Computed values

CdSnAs$_{2}$ (110)/AlInAs$_{2}$ (112) [zincblende (110)] junction, lattice match 2 | r2SCAN+rVV10 (remark: not checked against measurements) | valence band offset E$_{v}$(CdSnAs$_{2}$) − E$_{v}$(AlInAs$_{2}$): 0.19 eV | conduction band offset E$_{c}$(CdSnAs$_{2}$) − E$_{c}$(AlInAs$_{2}$): -0.94 eV
Mn$_{3}$SnO$_{8}$ in No. 3 | r2SCAN+U | formation energy relative to the convex hull: 59 meV per atom | crystal density: 5.80 g/cm3 | energy of formation including the spin-orbit interaction: -1.811 eV/atom
Ru2HfIn in P4/mmm | r2SCAN meta-GGA | average Bader volume of Ru: 19.0 Å3 | average Bader volume of Hf: 12.6 Å3 | average Bader volume of In: 15.3 Å3
(331) antifluorite Mg$_{2}$C surface, top layer Mg, then C, from the bulk band edges | HSE06 hybrid DFT | surface electron affinity (EA): 2.54 eV
CaCoTeO$_{6}$ in No. 5 | r2SCAN+U | F$_{vib}$(50 K): 76 meV per atom | F$_{vib}$(100 K): 74 meV per atom | F$_{vib}$(200 K): 67 meV per atom | F$_{vib}$(298 K): 54 meV per atom | F$_{vib}$(600 K): -22 meV per atom | F$_{vib}$(1000 K): -177 meV per atom
Pd$_{4}$CoNi$_{4}$ in No. 139 | EAM (force field) | G$_{Hill}$: 50.46 GPa | Young's modulus (Voigt–Reuss–Hill average): 136.9 GPa | c$_{11}$: 248.0 GPa | c$_{12}$: 89.92 GPa | c$_{13}$: 138.5 GPa | c$_{33}$: 196.7 GPa
ScHf$_{2}$Ga$_{9}$ in No. 123 | r2SCAN meta-GGA | heat of formation: -0.42 eV/atom
Pt2ZnPb2 in P-3m1 | DFT-LDA | heat of formation: -0.18 eV/atom
Y5V2O12 in P-1 | r2SCAN+U | heat of formation: -3.51 eV/atom
BaNiZnF$_{6}$ in No. 149 | DFT-LDA | atomic volume: 14.4 Å³/atom
CsTl$_{2}$SbO$_{4}$ in No. 31 | r2SCAN+rVV10 | shortest Sb–O bond length: 1.86 Å | shortest Tl–O bond length: 2.46 Å | shortest Cs–O bond length: 2.96 Å
NiSbO$_{2}$Cl in No. 11 | r2SCAN+U+rVV10 | O 2p orbital occupancy per atom: 5.1 | VBM-referenced center of mass of the occupied O 2p partial DOS: -3.91 eV | Cl 3p orbital occupancy per atom: 5.6 | VBM-referenced center of mass of the occupied Cl 3p partial DOS: -2.45 eV
(101) CsAgF$_{3}$ surface in No. 140, top layer a half-occupied layer of CsF, then F | r2SCAN meta-GGA | outward relaxation of surface F atoms relative to the slab center: -0.16 Å | outward relaxation of surface Cs atoms relative to the slab center: 0.02 Å
Sc12Pd6Bi in Im-3 | r2SCAN meta-GGA | reflectance dip wavelength: 420 nm | reflectance R(λ$_{dip}$): 37 %
MnNi$_{2}$Ga$_{3}$ in No. 123 | r2SCAN meta-GGA | d(log moment)/d(log volume): 1.09 | bulk modulus under hydrostatic loading: 136 GPa
ZrFeP in No. 62 | r2SCAN meta-GGA | mean-field transition temperature T$_{MF}$: 969 K | magnon bandwidth: 386 meV | maximum magnon velocity v$_{max}$: 52 km/s | slowest spin-wave velocity v$_{sw}$: 28 km/s
La$_{4}$N$_{2}$S$_{3}$ in No. 12 | r2SCAN+rVV10 (remark: without LO-TO splitting) | ω$_{max}$(Γ): 566 cm⁻¹
Zr$_{2}$AuGa$_{2}$ in No. 127 | r2SCAN meta-GGA | Ga 4p orbital occupancy per atom: 2.5 | barycentre of the filled part of the Ga 4p band referenced to the Fermi energy: -3.25 eV
Y$_{2}$Mg$_{3}$Al$_{2}$ in No. 65 | r2SCAN meta-GGA | Al–Al nearest-neighbor distance: 2.64 Å | shortest Mg–Al bond length: 3.03 Å | shortest Y–Al bond length: 3.06 Å | Mg–Mg nearest-neighbor distance: 3.23 Å
TiCuGe in No. 62 | r2SCAN meta-GGA | electron-phonon interaction constant λ$_{el}$-ph: 0.31 | share of the total EPC constant due to the three lowest-frequency phonon branches: 17 % | superconducting critical temperature T$_{c}$: 0.00 K | anisotropic superconducting transition temperature: 0.00 K | renormalized Sommerfeld coefficient γ$_{0}$(1 + λ$_{ep}$): 5.4 mJ/(K² mol of formula units) | N_↑(E$_{F}$) + N_↓(E$_{F}$): 0.59 per eV per atom
Rb$_{2}$YScTe$_{4}$ in No. 10, V$_{\mathrm{Rb}}$, site 1a at 0 0 0 | r2SCAN+rVV10 with HSE06 band edges (remark: further charges may be stable) | (−/0) thermodynamic transition level above the valence band edge: 0.10 eV | (−/0) thermodynamic transition level below the conduction band edge: 1.66 eV
Ba2Mg2As2O in C2/m | r2SCAN meta-GGA | one-dimensional rms displacement of Ba atoms at 0 K: 0.041 Å | one-dimensional rms displacement of Mg atoms at 0 K: 0.054 Å | one-dimensional rms displacement of As atoms at 0 K: 0.043 Å | one-dimensional rms displacement of O atoms at 0 K: 0.071 Å
InN$_{0.033}$P$_{0.967}$ in No. 186, random solid solution | HSE06 hybrid DFT | theoretical band gap with SOC: 1.23 eV | theoretical bandgap bowing coefficient b: 6.51 eV
GaTeSe$_{2}$ in No. 6 | r2SCAN+rVV10 | energy offset between the first and second valence bands: 0.55 eV
NbZnAl2 in P4/mmm | r2SCAN meta-GGA | G-modulus: 87 GPa | modulus of elasticity in tension: 215 GPa
Tl3LaNp2Se6 in C2/m | r2SCAN+rVV10 | heat of formation: -1.46 eV/atom
Nd$_{4}$Si$_{3}$S$_{12}$ in No. 161, at 300 K | r2SCAN meta-GGA | median mean free path (MFP) of heat-conducting phonons: 4.7 nm | median group velocity of heat-carrying phonons: 1.6 km/s | κ-weighted median phonon relaxation time: 3.1 ps
Ti$_{9}$GeO$_{20}$ in No. 82 | r2SCAN+U | magnetic moment per atom: 0.00 Bohr magnetons per atom
half-Heusler ScPdSb in No. 216, C$_{\mathrm{Sb}}$, in the growth that favours it most | r2SCAN with HSE06 band edges | defect formation energy at the valence band maximum (q = +1): 5.06 eV | defect formation energy at the valence band maximum (q = 0): 4.42 eV | defect formation energy at the valence band maximum (q = -1): 4.44 eV
VF$_{5}$ in No. 62 | r2SCAN+rVV10 | average Bader volume of V: 5.9 Å3 | average Bader volume of F: 14.8 Å3
α-CuInSe$_{2}$ | r2SCAN meta-GGA (remark: may be too low, without LO-TO splitting) | maximum phonon frequency: 217 cm⁻¹
C$_{10}$H$_{5}$FO$_{3}$ in No. 2 | r2SCAN+rVV10 | average C Bader charge: 0.36 e | average H Bader charge: 0.13 e | average O Bader charge: -1.18 e | average F Bader charge: -0.69 e